Computed values

formula  symmetry  case  theory  remark  result
HgCd4Te5 (mercury cadmium telluride)  #160  -  phonons at Γ and the response to a field (r2SCAN+rVV10)  -  low-frequency dielectric constant used as input to AMSET 12.5; effective polar optical phonon energy 17 meV
TiNbTe4  C2/m  -  r2SCAN+rVV10  -  calculated band gap in the presence of spin-orbit coupling 0.00 eV
Mg2Hg3SSe4  R3m  -  PET-OMat-S (machine-learned potential)  -  G_Hill 15.18 GPa; Young's modulus E in the Hill approximation 40.79 GPa; c11 68.66 GPa; c12 33.29 GPa; c13 28.62 GPa; c33 72.36 GPa
BaTi5O11  P21/c  N on O's site, site 4e at 0.48 0.24 0.24  r2SCAN with HSE06 band edges  further charges may be stable  zero-phonon energy for electron capture at a centre of charge 0 2.35 eV; relaxation energy for electron capture in charge state 0 1.20 eV; mean phonon energy E_ph for capture of an electron by the 0 charge state 62 meV; HR factor S, lower limit (e⁻ capture, charge state 0) 19.3; classical barrier height E_b for radiationless electron capture at defect charge 0 0.28 eV; luminescence band maximum for radiative capture of an electron by the defect with charge 0 1.15 eV
TiNb2Pt4Al  R-3m  -  r2SCAN meta-GGA  -  volume per atom 16.0 Å^3/atom
ErZnAsO  P4/nmm  -  r2SCAN meta-GGA  -  Er 5d orbital occupancy per atom 1.4; centroid of the occupied Er 5d PDOS (E_VBM = 0) -4.78 eV; Zn 3d orbital occupancy per atom 10; centroid of the occupied Zn 3d PDOS (E_VBM = 0) -7.61 eV; As 4s orbital occupancy per atom 1.7; centroid of the occupied As 4s PDOS (E_VBM = 0) -10.93 eV
Zr-Ru-Pd-Bi compound Zr2RuPdBi2  #122  -  r2SCAN meta-GGA  -  shear modulus G 52.0 GPa; elastic modulus 137 GPa; Poisson ratio 0.32; volumetric mass density 10 g/cm^3; B 126 GPa; universal elastic anisotropy (A_U) 0.00
La2Si2O7  #12  substitutional magnesium on the lanthanum site (Mg_{La})  r2SCAN with HSE06 band edges  further charges may be stable  zero-phonon energy for electron capture at a centre of charge 0 4.59 eV; relaxation energy for electron capture in charge state 0 1.36 eV; mean phonon energy E_ph for capture of an electron by the 0 charge state 68 meV; HR factor S, lower limit (e⁻ capture, charge state 0) 19.9; classical barrier height E_b for radiationless electron capture at defect charge 0 1.92 eV; luminescence band maximum for radiative capture of an electron by the defect with charge 0 3.23 eV
Ca-Mg-Ga compound Ca4MgGa2  #166  -  r2SCAN meta-GGA  -  optical dielectric constant (real part, 633 nm) -1.8; absorptive part ε_2 of the complex permittivity for 633 nm light 13
Li4Fe3CrO8 (lithium iron chromium oxide)  #21  -  r2SCAN+U  -  shear modulus G 96 GPa; elastic modulus 235 GPa
Pm2(CN2)S2  C2/m  -  r2SCAN meta-GGA  -  shortest C–N bond length 1.23 angstrom; shortest Pm–N bond length 2.59 angstrom; shortest Pm–S bond length 2.81 angstrom
LiMgLa2Rh2Si4  #21  -  MACE-MPA-0 (machine-learned potential)  -  E_form -0.75 eV atom⁻¹
Y-Mg-Zn compound YMgZn  #189  -  r2SCAN meta-GGA  -  Y 4d orbital occupancy per atom 2.5; mean energy of the filled yttrium 4d states measured from the Fermi level -1.38 eV; Zn 3d orbital occupancy per atom 9.9; mean energy of the filled zinc 3d states measured from the Fermi level -7.16 eV
monolayer antimonene supported on CuZn(110)  -  -  r2SCAN+rVV10  -  work of separation without relaxation 0.883 J m⁻²
MnPd2Au  P4/mmm  -  r2SCAN meta-GGA  -  shear modulus G 58.9 GPa; elastic modulus 157 GPa; Poisson ratio 0.33; volumetric mass density 12.5 g/cm^3; B 156 GPa; universal elastic anisotropy (A_U) 0.97
Mn3GeO8  #12  -  Boltzmann equation in r2SCAN  without scattering by spins  r2SCAN Boltzmann-transport lattice thermal conductivity anisotropy (highest/lowest direction) at room temperature 1.64; lowest directional κ_L at room temperature (r2SCAN, phonon BTE) 32.57 W/mK; orientationally averaged κ_lat at room temperature from r2SCAN 41.0 W/mK